First-principles data

hexagonal K$_{2}$BeZnP$_{2}$ (P$\bar{6}$m2, no. 187) / r2SCAN+rVV10 / volumetric mass density: 2.65 g/cm^3 / cohesive energy E$_{c}$: 2.95 eV/atom
monoclinic Te$_{3}$O$_{8}$ (C2, no. 5) / r2SCAN+rVV10 / volumetric mass density: 5.89 g/cm^3 / signed distance to the hull of all other phases (positive above): 18 meV per atom / cohesive energy E$_{c}$: 3.78 eV/atom
orthorhombic MoCrB (Fmmm, no. 69) / DFT-PBEsol / volumetric mass density: 8.23 g/cm^3 / total DOS at the Fermi energy: 0.93 per eV per atom
Ba4Fe3ZrO12 (Im-3) / DFT (r2SCAN) / volumetric mass density: 6.37 g/cm^3 / signed distance to the hull of all other phases (positive above): 42 meV per atom / cohesive energy E$_{c}$: 5.65 eV/atom
tetragonal AgGaSiSe$_{4}$ (I$\bar{4}$, no. 82) / r2SCAN+rVV10 / volumetric mass density: 5.11 g/cm^3 / signed distance to the hull of all other phases (positive above): -8 meV per atom / cohesive energy E$_{c}$: 3.64 eV/atom; vs measured: AgGaSiSe4 (orthorhombic): density = 5.003 g/cm³ (180 K, calculated from X-ray cell)
orthorhombic AgAlGe (Ima2, no. 46) / DFT (r2SCAN) / volumetric mass density: 6.42 g/cm^3 / signed distance to the hull of all other phases (positive above): 281 meV per atom / cohesive energy E$_{c}$: 3.19 eV/atom / total DOS at the Fermi energy: 0.38 per eV per atom
hexagonal RbPtPb$_{3}$ (P6$_{3}$/mmc, no. 194) / r2SCAN+rVV10 / volumetric mass density: 9.85 g/cm^3 / cohesive energy E$_{c}$: 3.44 eV/atom / total DOS at the Fermi energy: 0.57 per eV per atom
Sr2C6P (P-6m2) / r2SCAN+rVV10 / volumetric mass density: 3.34 g/cm^3 / signed distance to the hull of all other phases (positive above): 53 meV per atom / cohesive energy E$_{c}$: 6.37 eV/atom / total DOS at the Fermi energy: 0.18 per eV per atom
half-Heusler LiBeAs / r2SCAN+rVV10 / volumetric mass density: 3.54 g/cm^3 / signed distance to the hull of all other phases (positive above): 65 meV per atom / cohesive energy E$_{c}$: 3.37 eV/atom; vs measured: LiBeAs (ZrSiS type, P4/nmm): density = 3.41 g/cm³ (single crystal)
hexagonal Ni$_{3}$Bi (P6$_{3}$/mmc, no. 194) / DFT (r2SCAN) / volumetric mass density: 11.54 g/cm^3 / signed distance to the hull of all other phases (positive above): 214 meV per atom / cohesive energy E$_{c}$: 3.85 eV/atom / total DOS at the Fermi energy: 0.87 per eV per atom
Li2Th(CN2)3 (P3112) / DFT (r2SCAN) / volumetric mass density: 3.93 g/cm^3 / cohesive energy E$_{c}$: 5.79 eV/atom
rhombohedral RbIBr$_{2}$ (R$\bar{3}$m, no. 166) / rev-vdW-DF2 / volumetric mass density: 4.23 g/cm^3 / signed distance to the hull of all other phases (positive above): -8 meV per atom; vs measured: RbIBr2 (phase not stated): density = 3.84 g/cm³
antiperovskite Ni$_{3}$CuN / DFT-PBE / volumetric mass density: 8.05 g/cm^3 / signed distance to the hull of all other phases (positive above): 5 meV per atom / cohesive energy E$_{c}$: 4.61 eV/atom / total DOS at the Fermi energy: 0.92 per eV per atom
monoclinic VRh$_{3}$Ge$_{4}$ (Pm, no. 6) / DFT (r2SCAN) / volumetric mass density: 8.85 g/cm^3 / signed distance to the hull of all other phases (positive above): 77 meV per atom / cohesive energy E$_{c}$: 4.99 eV/atom / total DOS at the Fermi energy: 0.39 per eV per atom
rhombohedral Hf$_{12}$Ta$_{2}$Sn (R$\bar{3}$, no. 148) / DFT (r2SCAN) / volumetric mass density: 13.40 g/cm^3 / cohesive energy E$_{c}$: 6.32 eV/atom / total DOS at the Fermi energy: 1.049 per eV per atom
BaPd2Pb2 (P4/nmm) / DFT (r2SCAN) / volumetric mass density: 9.68 g/cm^3 / cohesive energy E$_{c}$: 3.77 eV/atom / total DOS at the Fermi energy: 0.61 per eV per atom
LiTcO3 (Pm-3m) / DFT (r2SCAN) / volumetric mass density: 4.58 g/cm^3 / cohesive energy E$_{c}$: 4.95 eV/atom / total DOS at the Fermi energy: 0.247 per eV per atom
rhombohedral LiVI$_{3}$ (R3c, no. 161) / DFT (r2SCAN) / volumetric mass density: 4.83 g/cm^3 / signed distance to the hull of all other phases (positive above): 72 meV per atom / cohesive energy E$_{c}$: 3.01 eV/atom
trigonal BaP$_{2}$N$_{4}$ (P$\bar{3}$1m, no. 162) / DFT (r2SCAN) / volumetric mass density: 4.58 g/cm^3 / signed distance to the hull of all other phases (positive above): 7 meV per atom / cohesive energy E$_{c}$: 5.03 eV/atom
Os7IrB2 (P3m1) / DFT-PBE / volumetric mass density: 20.06 g/cm^3 / cohesive energy E$_{c}$: 7.92 eV/atom / total DOS at the Fermi energy: 0.62 per eV per atom
Li6NiZn2Si3 (Cc) / DFT (r2SCAN) / volumetric mass density: 3.44 g/cm^3 / signed distance to the hull of all other phases (positive above): 22 meV per atom / cohesive energy E$_{c}$: 2.91 eV/atom / total DOS at the Fermi energy: 0.24 per eV per atom
orthorhombic Pt$_{3}$Cd (Pmma, no. 51) / DFT-PBE / volumetric mass density: 17.64 g/cm^3 / signed distance to the hull of all other phases (positive above): 19 meV per atom / cohesive energy E$_{c}$: 4.51 eV/atom / total DOS at the Fermi energy: 0.94 per eV per atom
double perovskite Sr$_{2}$NiUO$_{6}$ / DFT (r2SCAN) / volumetric mass density: 6.97 g/cm^3 / signed distance to the hull of all other phases (positive above): 19 meV per atom / cohesive energy E$_{c}$: 6.01 eV/atom
monoclinic Ba$_{2}$YAlSe$_{5}$ (P2$_{1}$/m, no. 11) / r2SCAN+rVV10 / volumetric mass density: 4.93 g/cm^3 / signed distance to the hull of all other phases (positive above): 84 meV per atom / cohesive energy E$_{c}$: 4.85 eV/atom
monoclinic MnReCl$_{6}$ (C2, no. 5) / r2SCAN+U / volumetric mass density: 3.63 g/cm^3
TaCsTe2 (#11) / DFT (r2SCAN) / volumetric mass density: 7.41 g/cm^3 / cohesive energy E$_{c}$: 3.92 eV/atom / total DOS at the Fermi energy: 0.289 per eV per atom
monoclinic ScUO$_{4}$ (P2/c, no. 13) / DFT (r2SCAN) / volumetric mass density: 7.47 g/cm^3 / signed distance to the hull of all other phases (positive above): -9 meV per atom / cohesive energy E$_{c}$: 7.15 eV/atom
tetragonal TiInN$_{2}$ (P4/mmm, no. 123), superlattice period 1 + 1 / DFT (r2SCAN) / volumetric mass density: 7.054 g/cm^3 / mean nearest-neighbor separation: 2.214 Å / unit-cell parameter a: 3.131 Å / c lattice constant: 4.580 Å / average distance d$_{avg}$ from Ti to the 6 nearest atoms: 2.239 Å / average distance d$_{avg}$ from In to the 6 nearest atoms: 2.239 Å
tetragonal Na$_{4}$AsH (I4$_{1}$/a, no. 88) / DFT (r2SCAN) / volumetric mass density: 1.91 g/cm^3 / signed distance to the hull of all other phases (positive above): 66 meV per atom / cohesive energy E$_{c}$: 1.98 eV/atom
SmPd5Ge (P4/mmm) / DFT-PBE / volumetric mass density: 10.22 g/cm^3 / signed distance to the hull of all other phases (positive above): -10 meV per atom / total DOS at the Fermi energy: 0.15 per eV per atom
PdCa2I2 (#164) / r2SCAN+rVV10 / volumetric mass density: 4.38 g/cm^3 / signed distance to the hull of all other phases (positive above): 166 meV per atom / cohesive energy E$_{c}$: 3.55 eV/atom
cubic Hf$_{4}$Os$_{3}$Ir (Im$\bar{3}$m, no. 229) / DFT (r2SCAN) / volumetric mass density: 17.89 g/cm^3 / signed distance to the hull of all other phases (positive above): 42 meV per atom / cohesive energy E$_{c}$: 7.92 eV/atom / total DOS at the Fermi energy: 0.49 per eV per atom